DFT results

compound & space group & system & experimental value & method & remark & result \\
\hline
Li2AuZn & F-43m & - & - & r²SCAN, intrinsic part, bands filled at 300 K & - & r2SCAN spin Hall conductivity with spin polarization parallel to the spin current 0 ħ/e S/cm; intrinsic spin Hall conductivity calculated with r²SCAN 451 ħ/e S/cm \\
Ag3RhBr2F6 & C2/m & - & - & DFT (r2SCAN) & - & bulk resistivity times mean free path along the axis where the product is largest 95.7 ×10⁻¹⁶ Ω m²; degree of transport spin polarisation -11 % \\
Mg2IrAg & Fm-3m & - & - & DFT (r2SCAN) & - & elastic stiffness C11 120 GPa; elastic stiffness C12 105 GPa; elastic stiffness C44 75.7 GPa \\
CrAu6Ga & Fmmm & - & - & DFT (r2SCAN) & - & D(EF) with spin-orbit interaction 0.35 per eV per atom \\
VMnRuIr & F-43m & - & - & DFT (r2SCAN) & - & G 114 GPa; E-modulus 296 GPa; Poisson ratio 0.30; mass per unit volume 12.1 g/cc; bulk modulus 246 GPa; universal anisotropic index 0.27 \\
Ba4Sb2O(001) (I4/mmm)/AlAs(110) (F-43m) & - & - & - & r²SCAN+rVV10 & - & work of separation 0.475 J/m^2; closest atomic contact across the interface 2.83 Å; interface dipole -1.11 eV \\
Y5ScNi2Zn4 & C2/m & +3% (001) biaxial strain & - & HSE12s & - & theoretical energy band gap 0.0 eV \\
Ba2ZrTiS6 & R-3m & holes & - & HSE06 with spin–orbit coupling & - & Seebeck coefficient S at T = 900 K and doping concentration 1e+18 cm⁻³ 34 μV K⁻¹; Seebeck coefficient S at T = 900 K and doping concentration 1e+19 cm⁻³ 465 μV K⁻¹; Seebeck coefficient S at T = 900 K and doping concentration 1e+20 cm⁻³ 313 μV K⁻¹; Seebeck coefficient S at T = 900 K and doping concentration 1e+21 cm⁻³ 150 μV K⁻¹ \\
Sc2ZrCu4Si4 & Immm & - & - & DFT (r2SCAN) & - & CIELAB lightness L* 77; a* -3; CIE b* 1; chroma in the CIE L*a*b* colour space 3 \\
YOF(0001) (R-3m)/phosphorene & - & - & - & r²SCAN+rVV10 & this method missed its lab check & film k-value (static, out-of-plane) 11.3 \\
ZrNi15Sb4 & P4/mmm & - & - & DFT (r2SCAN) & - & magnetic moment 0.0 Bohr magnetons per atom \\
CoPd & Cmcm & (001) slab, CoPd-terminated, with CoPd beneath & - & DFT (r2SCAN) & - & mean of the two principal surface stresses (tension positive) 1.1 N/m \\
KZr2F8 & C2/m & - & - & hybrid DFT (HSE06) & - & theoretical energy band gap 0.0 eV \\
Al2O3 & Pna21 & Co on Al's site, site 4a at 0.18 0.66 0.01 & - & r²SCAN with HSE06 band edges & - & zero-phonon line (ZPL) for electron capture at q = +1 5.57 eV; reorganization energy for electron capture by the q = +1 defect 0.93 eV; mean phonon energy ħω for electron capture at q = +1 87 meV; lower-bound estimate of the Huang–Rhys parameter S for electron trapping in charge state +1 10.7; classical barrier for electron capture by multiphonon emission at a center of charge +1 5.75 eV; emission maximum assuming radiative electron capture by a center of charge +1 4.64 eV \\
AlInAs2(100) (P-4m2) [zincblende (110)]/LiB3O5(100) (Pna21) & - & - & - & r²SCAN+rVV10 & - & work of separation 0.80 J/m^2; closest atomic contact across the interface 1.77 Å; interface dipole 2.24 eV \\
TiGe2O6 & C2/c & self-localized electron & - & DFT (r2SCAN) & - & trapping energy 0.65 eV; energy level below the conduction band minimum 1.58 eV; lattice distortion energy 0.93 eV; hopping barrier 0.19 eV \\
TiGeSb & P4/nmm & (001) slab & - & DFT (r2SCAN) & - & work function φ 4.7 eV \\
Y2ScZn6 & P6/mmm & - & - & DFT (r2SCAN) & - & width of the photon-energy range with hyperbolic dispersion 0.00 eV; average interband ε₂ between 800 and 2500 nm 26 \\
alpha′-Ga2S3 & Cc & - & Ga2S3 (γ, F-43m): static permittivity 7.5 (298 K, infrared reflectivity) & DFT (r2SCAN) & - & static relative permittivity 9 \\
Ni7AsP2 & I4/mmm & - & - & DFT (r2SCAN) & - & mean Ni Bader volume 10.6 Å³; mean As Bader volume 14.8 Å³; mean P Bader volume 12.9 Å³ \\
TiTaNiAu & P4mm & (110) slab, 9.0 Å slab & - & DFT (LDA) & - & theoretical energy band gap 0.0 eV \\
PbSnSe2 & P-1 & neutral antisite Pb on the Sn sublattice (site 1 of 2), 24-site supercell, all Δμ = 0 relative to the elemental phases & - & DFT-PBEsol & - & ΔEf -0.2 eV \\
PdZn2F6 & P-31m & - & - & SG4 & doubtful: a missing or small moment may come from starting with too little spin, or none & near-Fermi-level density of states (DOS, window half-width ≈ 0.4 eV) 0.563 states/eV per atom \\
CsNaPtSb2 & Cmcm & - & - & r²SCAN+rVV10 shifted to the HSE06 gap & - & long-wavelength refractive index 3.45; electronic contribution to the dielectric constant 11.9; n(589 nm) 3.58; long-wavelength birefringence 0.305; optical anisotropy Δn (589 nm) 0.455; photon energy at which the direct absorption coefficient reaches 1 μm⁻¹ 1.44 eV \\